Computed values

formula & space group & theory & result \\
\hline
Cs$_{2}$RuNO$_{5}$C$_{2}$Cl$_{3}$ & #2 & DFT-r2SCAN & elastic constant C$_{45}$ 0.8 GPa; elastic constant C$_{46}$ 0.8 GPa; elastic constant C$_{56}$ 1.2 GPa \\
Ti$_{2}$S & #58 & DFT-r2SCAN & elastic constant C$_{11}$ 291 GPa; elastic constant C$_{12}$ 84.4 GPa; elastic constant C$_{13}$ 93.7 GPa; elastic constant C$_{22}$ 270 GPa; elastic constant C$_{23}$ 113 GPa; elastic constant C$_{33}$ 268 GPa \\
Pd8Cu2Sn & C2/m & DFT-r2SCAN & elastic constant C$_{46}$ 0.5 GPa \\
Zr$_{3}$Gd$_{4}$O$_{12}$ & #2 & DFT-r2SCAN & elastic constant C$_{24}$ 8.5 GPa; elastic constant C$_{25}$ -6.5 GPa; elastic constant C$_{26}$ -1.5 GPa; elastic constant C$_{34}$ 15.6 GPa; elastic constant C$_{35}$ -3.8 GPa; elastic constant C$_{36}$ -4.1 GPa \\
Ag$_{4}$TeSe$_{5}$ & #87 & DFT-r2SCAN & elastic constant C$_{16}$ 6.3 GPa \\
Ca$_{4}$PBr$_{5}$ & #12 & r²SCAN+rVV10 & elastic constant C$_{44}$ 18.5 GPa; elastic constant C$_{55}$ 10.0 GPa; elastic constant C$_{66}$ 15.6 GPa; elastic constant C$_{15}$ 2.5 GPa; elastic constant C$_{25}$ -2.0 GPa; elastic constant C$_{35}$ -5.3 GPa \\
chalcopyrite zinc silicon nitride & - & DFT-r2SCAN & elastic constant C$_{11}$ 330 GPa; elastic constant C$_{12}$ 148 GPa; elastic constant C$_{13}$ 172 GPa; elastic constant C$_{33}$ 313 GPa; elastic constant C$_{44}$ 184 GPa; elastic constant C$_{66}$ 164 GPa \\
stillwellite-(Ce) (CeSiBO$_{5}$) & - & r²SCAN+U and HSE06 & elastic constant C$_{15}$ 1.6 GPa \\